Simulation summary

## Sr₂IrCoSi₂ (P4̄m2, tetragonal), Ru-on-Ir substitution, 1 of 4 replaced
AM05 results
density of states within about 0.4 eV of the Fermi level: 0.569 states/eV per atom

## C16H32CoN6O14 (P-1)
r²SCAN+rVV10 shifted to the HSE06 gap results
refractive index at long wavelengths: 1.63
electronic permittivity: 2.66
refractive index at 589 nm: 1.65
birefringence at long wavelengths: 0.223
birefringence at 589 nm: 0.244
Abbe number: 39

## NaTlBeF₄ (P2₁/m, monoclinic)
r²SCAN+rVV10 results
exfoliation energy: 21.0 meV/Å²
exfoliation energy: 40 meV/atom
layer ionisation energy: 6.95 eV

## Sn₂W₂S₃Se₅ (P3m1, trigonal)
r²SCAN+rVV10 results
formation energy: -0.37 eV per atom

## Ga2AlInAs3Sb (Cm), +1% biaxial strain in the (100) plane
DFT-r2SCAN results
calculated band gap: 0.51 eV

## Li2CaGeO4 (I-42m)
DFT-r2SCAN results
shear modulus: 51.4 GPa
Young's modulus: 130 GPa
Poisson ratio: 0.27
density: 3.66 g/cm³
hydrostatic bulk modulus: 85.4 GPa
universal anisotropy index: 1.1

## HfNi₂Ga/CdTe(001) Schottky junction
r²SCAN with HSE06 band edges results
remark: this method failed its lab check
electron barrier: 0.48 eV
hole barrier: 0.77 eV

## Nb₁₀Co₂Pt₃ (Pmn2₁, orthorhombic)
DFT-r2SCAN results
largest atomic moment: 1.53 μB
magnetisation: 0.01 T
size of the spin polarisation at Fermi level: 6 %
lead of parallel spins over the best other order: -11 meV per magnetic atom

## rock-salt rubidium iodide
r²SCANh results
Debye temperature: 113 K
observed: Debye temperature = 103 K (0 K)

## K₄NaCu₃F₁₂ (Im3̄m, cubic)
DFT-r2SCAN results
distance to the next valence band of its spin: 0.00 eV

## LaOs2Si2 (I4/mmm)
DFT-r2SCAN results
electron phonon coupling lambda: 0.26
three lowest branches share of lambda: 33 %
superconducting temperature: 0.00 K
superconducting temperature anisotropic: 0.00 K
Sommerfeld coefficient with phonon enhancement: 5.9 mJ/(K² mol of formula units)
states of both spins at Fermi level: 0.40 per eV per atom

## Mn₇SnN₂ (P4/mmm, tetragonal)
DFT-r2SCAN results
remark: metallic, and in good metals electrons carry most of the heat
bulk over shear modulus: 1.56
longitudinal sound speed: 5.33 km/s
transverse sound speed: 3.13 km/s
mean sound speed: 3.47 km/s
Debye temperature: 438 K
minimum lattice thermal conductivity: 1.2 W/(m K)